Simulation summary

Crystal	Symmetry	Functional	Calculated bandgap [eV]
BaCdH$_{4}$	Pnma	G0W0 with spin-orbit coupling	4.3
NaInH$_{4}$	Cmcm	HSE06	5.2
RbLiMgSe2	C2/m	HSE06	3.5
C$_{2}$H$_{2}$O$_{4}$·2H$_{2}$O	P2$_{1}$/c	HSE06	5.4